With a photodiode's simulation (drift-diffusion, with HSE06's gap and carriers and r2SCAN+rVV10's spectrum), we obtain for the barium lutetium silver selenide BaLuAgSe3 in Cmcm (remark: for evenly absorbed light, since the calculation absorbs none) a photodiode bandwidth of 2.98 GHz and a saturation current density of 891.0 A/cm².
Calculations on Zn2Al2S5 in P21 with a photodiode's simulation (drift-diffusion, with HSE06's gap and AMSET on r2SCAN's bands) (remark: for evenly absorbed light, since the calculation absorbs none) yield a photodiode bandwidth of 1.55 GHz and a saturation current density of 260.6 A/cm².